{"compound": "hafnium triselenide", "space_group": "P2₁/m", "system": "substitutional antimony on the selenium site (Sb_Se), 2e position (0.61, 0.25, 0.83), grown under conditions most conducive to this defect", "method": "r2SCAN+rVV10 with HSE06 band edges", "formation energy (EF = Eg/2) [eV]": 2.15}
{"compound": "scandium niobium oxide Sc₁₁Nb₃O₂₄", "space_group": "P1", "system": "oxygen self-interstitial (Oᵢ), in the growth regime where the defect forms most readily", "method": "r2SCAN with HSE06 band edges", "formation energy (EF = Eg/2) [eV]": 1.29}
{"compound": "LiCuO", "space_group": "I4/mmm", "system": "O vacancy, in the growth that favours it most", "method": "r2SCAN with HSE06 band edges", "formation energy (EF = Eg/2) [eV]": 2.56}
{"compound": "berlinite (aluminium orthophosphate)", "system": "oxygen vacancy (V_O), Wyckoff position 6c at (0.12, 0.71, 0.27), growth conditions giving the defect its lowest formation energy", "method": "r2SCAN with HSE06 band edges", "remark": "further charges may be stable", "formation energy (EF = Eg/2) [eV]": 1.54}
{"compound": "GaPoBr", "space_group": "P21/c", "system": "interstitial Po, in the growth that favours it most", "method": "r2SCAN+rVV10 with HSE06 band edges", "remark": "further charges may be stable", "formation energy (EF = Eg/2) [eV]": 2.01}
{"compound": "cuprous aluminum tetrabromide", "space_group": "P4̄2c", "system": "aluminum self-interstitial (Alᵢ), Δμ from equilibrium with the host's decomposition products", "method": "r2SCAN+rVV10 with HSE06 band edges", "remark": "further charges may be stable", "formation energy (EF = Eg/2) [eV]": 5.26}
{"compound": "AsP", "space_group": "C2/m", "system": "Si on P's site, in the growth that favours it most", "method": "r2SCAN+rVV10 with HSE06 band edges", "remark": "further charges may be stable", "formation energy (EF = Eg/2) [eV]": 0.80}
{"compound": "barium indium selenide BaIn₂Se₄", "space_group": "Fddd", "system": "substitutional potassium on the barium site (K_Ba), Wyckoff position 8b at (0.12, 0.12, 0.62), most favourable chemical potential limit for the defect", "method": "r2SCAN+rVV10 with HSE06 band edges", "remark": "further charges may be stable", "formation energy (EF = Eg/2) [eV]": 0.04}